First-principles data

compound & space group & functional & remark & result \\
\hline
Ga2TeSeS & Cc & r²SCAN+rVV10 & - & elastic tensor component C44 26.7 GPa; elastic tensor component C55 23.3 GPa; elastic tensor component C66 14.0 GPa; elastic tensor component C15 1.5 GPa; elastic tensor component C25 0.6 GPa; elastic tensor component C35 2.2 GPa \\
GeV3O9 & Cc & r²SCAN+U & - & elastic tensor component C44 20.0 GPa; elastic tensor component C55 46.9 GPa; elastic tensor component C66 44.8 GPa; elastic tensor component C15 -12.3 GPa; elastic tensor component C25 3.4 GPa; elastic tensor component C35 11.5 GPa \\
monoclinic Ti4C3 & No. 12 & r²SCAN & - & elastic tensor component C11 376 GPa; elastic tensor component C12 91.7 GPa; elastic tensor component C13 123 GPa; elastic tensor component C22 424 GPa; elastic tensor component C23 121 GPa; elastic tensor component C33 354 GPa \\
monoclinic TiCu2S3 & No. 12 & r²SCAN & - & elastic tensor component C11 142 GPa; elastic tensor component C12 48.0 GPa; elastic tensor component C13 42.6 GPa; elastic tensor component C22 133 GPa; elastic tensor component C23 48.3 GPa; elastic tensor component C33 92.3 GPa \\
monoclinic Ga3PdZr3 & No. 12 & r²SCAN & - & elastic tensor component C11 219 GPa; elastic tensor component C12 107 GPa; elastic tensor component C13 81.8 GPa; elastic tensor component C22 172 GPa; elastic tensor component C23 106 GPa; elastic tensor component C33 200 GPa \\
monoclinic Ti6CN5 & No. 12 & r²SCAN & - & elastic tensor component C11 551 GPa; elastic tensor component C12 151 GPa; elastic tensor component C13 158 GPa; elastic tensor component C22 561 GPa; elastic tensor component C23 158 GPa; elastic tensor component C33 548 GPa \\
orthorhombic CrSr3N4 & No. 31 & r²SCAN & elastically unstable & elastic tensor component C44 37.5 GPa; elastic tensor component C55 38.6 GPa; elastic tensor component C66 -37.2 GPa \\
tetragonal Ni2Gd2O5 & No. 123 & r²SCAN+U & - & elastic tensor component C11 333 GPa; elastic tensor component C12 184 GPa; elastic tensor component C13 42.6 GPa; elastic tensor component C33 222 GPa; elastic tensor component C44 24.6 GPa; elastic tensor component C66 102 GPa \\
monoclinic TiHfCa2O6 & No. 14 & r²SCAN & - & elastic tensor component C11 298 GPa; elastic tensor component C12 131 GPa; elastic tensor component C13 100 GPa; elastic tensor component C22 324 GPa; elastic tensor component C23 102 GPa; elastic tensor component C33 331 GPa \\
RbTlPdBr4 & Pmmm & r²SCAN+rVV10 & - & elastic tensor component C11 24.2 GPa; elastic tensor component C12 11.9 GPa; elastic tensor component C13 10.9 GPa; elastic tensor component C22 32.5 GPa; elastic tensor component C23 5.9 GPa; elastic tensor component C33 26.4 GPa \\
CaRhIn4 & Pmma & r²SCAN & - & elastic tensor component C44 45.7 GPa; elastic tensor component C55 41.7 GPa; elastic tensor component C66 47.0 GPa \\
orthorhombic Sn4Pt2CaBa & No. 38 & r²SCAN & - & elastic tensor component C44 18.5 GPa; elastic tensor component C55 16.2 GPa; elastic tensor component C66 53.3 GPa \\
orthorhombic IrPdCuS4 & No. 74 & r²SCAN & - & elastic tensor component C11 168 GPa; elastic tensor component C12 77.0 GPa; elastic tensor component C13 86.4 GPa; elastic tensor component C22 191 GPa; elastic tensor component C23 84.9 GPa; elastic tensor component C33 169 GPa \\
ε1-Cu3Ge & Pmmn & r²SCAN & - & elastic tensor component C44 51.7 GPa; elastic tensor component C55 51.2 GPa; elastic tensor component C66 58.5 GPa \\
SrLaZnRuO6 & Pc & r²SCAN & - & elastic tensor component C11 250 GPa; elastic tensor component C12 114 GPa; elastic tensor component C13 136 GPa; elastic tensor component C22 207 GPa; elastic tensor component C23 112 GPa; elastic tensor component C33 235 GPa \\
trigonal Ca3P6O6N8 & No. 147 & r²SCAN & - & elastic tensor component C11 189 GPa; elastic tensor component C12 85.8 GPa; elastic tensor component C13 41.4 GPa; elastic tensor component C33 160 GPa; elastic tensor component C44 34.8 GPa; elastic tensor component C14 22.4 GPa \\
monoclinic C20H12Ag2O4 & No. 15 & r²SCAN+rVV10 & - & elastic tensor component C11 11.2 GPa; elastic tensor component C12 3.4 GPa; elastic tensor component C13 9.7 GPa; elastic tensor component C22 137 GPa; elastic tensor component C23 13.5 GPa; elastic tensor component C33 33.8 GPa \\
rhombohedral sodium azide & No. 166 & r²SCAN & elastically unstable & elastic tensor component C11 37.9 GPa; elastic tensor component C12 14.0 GPa; elastic tensor component C13 21.8 GPa; elastic tensor component C33 104 GPa; elastic tensor component C44 -6.3 GPa; elastic tensor component C14 -0.4 GPa \\
Pd4As3Se5 & R3 & r²SCAN & - & elastic tensor component C11 143 GPa; elastic tensor component C12 79.4 GPa; elastic tensor component C13 80.1 GPa; elastic tensor component C33 140 GPa; elastic tensor component C44 40.1 GPa; elastic tensor component C14 1.3 GPa \\
Fe2Pd8Zn & C2/m & r²SCAN & - & elastic tensor component C44 80.1 GPa; elastic tensor component C55 38.0 GPa; elastic tensor component C66 78.2 GPa; elastic tensor component C15 -21.1 GPa; elastic tensor component C25 4.6 GPa; elastic tensor component C35 17.9 GPa \\
monoclinic vanadium pentoxide & No. 14 & r²SCAN+rVV10 & - & elastic tensor component C44 15.8 GPa; elastic tensor component C55 23.2 GPa; elastic tensor component C66 7.9 GPa; elastic tensor component C15 20.4 GPa; elastic tensor component C25 6.3 GPa; elastic tensor component C35 16.8 GPa \\
Cu4MnSi2S7 & C2 & r²SCAN & - & elastic tensor component C44 45.7 GPa; elastic tensor component C55 29.4 GPa; elastic tensor component C66 48.1 GPa; elastic tensor component C15 -13.0 GPa; elastic tensor component C25 -3.3 GPa; elastic tensor component C35 9.6 GPa \\
monoclinic Zn2RuLa8 & No. 12 & r²SCAN & - & elastic tensor component C11 41.7 GPa; elastic tensor component C12 31.0 GPa; elastic tensor component C13 20.6 GPa; elastic tensor component C22 51.7 GPa; elastic tensor component C23 31.1 GPa; elastic tensor component C33 37.0 GPa \\
monoclinic CuY2Ge2O8 & No. 8 & r²SCAN & - & elastic tensor component C46 -31.9 GPa \\
orthorhombic CuRuLa & No. 74 & r²SCAN & - & elastic tensor component C44 42.8 GPa; elastic tensor component C55 36.3 GPa; elastic tensor component C66 16.0 GPa \\
orthorhombic platinum silicide & - & r²SCAN & - & elastic tensor component C44 93.3 GPa; elastic tensor component C55 101 GPa; elastic tensor component C66 53.7 GPa \\
CaLaPtAg & Amm2 & r²SCAN & - & elastic tensor component C44 18.8 GPa; elastic tensor component C55 27.2 GPa; elastic tensor component C66 28.0 GPa \\
BaY2PtO5 & P4/mbm & r²SCAN & - & elastic tensor component C11 220 GPa; elastic tensor component C12 122 GPa; elastic tensor component C13 91.4 GPa; elastic tensor component C33 301 GPa; elastic tensor component C44 59.5 GPa; elastic tensor component C66 80.6 GPa \\
triclinic C13H17BO3 & No. 2 & r²SCAN+rVV10 & - & elastic tensor component C11 16.1 GPa; elastic tensor component C12 2.0 GPa; elastic tensor component C13 4.4 GPa; elastic tensor component C22 20.3 GPa; elastic tensor component C23 7.9 GPa; elastic tensor component C33 13.5 GPa \\
triclinic Ga2In5Ag4 & No. 2 & r²SCAN & - & elastic tensor component C45 -1.2 GPa; elastic tensor component C46 -0.4 GPa; elastic tensor component C56 -1.9 GPa \\
orthorhombic Bi2InAu3 & No. 63 & r²SCAN+rVV10 & - & elastic tensor component C44 30.4 GPa; elastic tensor component C55 23.2 GPa; elastic tensor component C66 13.1 GPa \\
triclinic Co2Fe3SbP6O24 & No. 1 & r²SCAN+U & - & elastic tensor component C45 -2.3 GPa; elastic tensor component C46 0.5 GPa; elastic tensor component C56 5.7 GPa \\